Computed values

Ru-Al compound RuAl2 [Cmcm] | optB88-vdW | unit cell volume (12 atoms) 169.9 Å³
rhombohedral GeSe | optB88-vdW | unit-cell volume (hexagonal axes, 6 atoms) 148.1 Å³
Pt-Au compound PtAu [R-3m] | DFT (PBEsol) | unit-cell volume (hexagonal axes) 95.65 Å³ | number of formula units Z 3 | volume per atom 15.94 Å³
Ga2MgSiN4 [I-42m] | DFT-LDA | unit-cell volume (16 atoms) 174.8 Å³
hafnium germanide (HfGe) [Pnma] | DFT (PBEsol) | conventional cell volume 142.5 Å³ | number of formula units Z 4
Cd3HgSeTe3 [R3m] | HSE06 hybrid DFT | cell volume (hexagonal axes) 811.2 Å³ | number of atoms in the cell 24
calcium copper zinc boride (CaCu2Zn2B) [P4/mmm] | OFR2 | conventional cell volume 88.60 Å³ | number of atoms in the cell 6 | volume per atom 14.77 Å³
Na5LiSe6 [P-62m] | PET-MAD-S 1.6 (machine-learned potential) | cell volume 300.4 Å³ | number of atoms in the cell 12 | volume per atom 25.04 Å³
zinc tin antimonide (ZnSnSb2) [I-42d] | PET-MAD-S 1.6+D3(BJ) (machine-learned potential) | unit cell volume 493.5 Å³ | number of formula units Z 4
Sc2TeS [P4/mmm] | r2SCAN meta-GGA | cell volume 87.95 Å³ | number of atoms in the cell 4
α-MoB2 [P6/mmm] | MACE-MPA-0 (machine-learned potential) | unit-cell volume 26.36 Å³ | number of atoms in the cell 3 | volume per atom 8.788 Å³
HfTiO4 [I-4m2] | MACE-MPA-0+D3(BJ) (machine-learned potential) | cell volume (12 atoms) 153.7 Å³
ZrIrAs [Pnma] | r2SCAN meta-GGA | volume of the conventional unit cell (12 atoms) 199.6 Å³
Mo3ReS8 [Imm2] | GFN1-xTB (tight binding) (remark: doubtful: it relaxed to a cell whose proportions differ from the given one's by over 8%) | cell volume V (24 atoms) 425.7 Å³
tantalum molybdenum nitride (TaMoN) [P4/nmm] | DFT (PBE) | cell volume (6 atoms) 75.07 Å³
cesium lutetium telluride (CsLuTe2) [R-3m] | r2SCAN meta-GGA | unit cell volume (hexagonal axes, 12 atoms) 460.4 Å³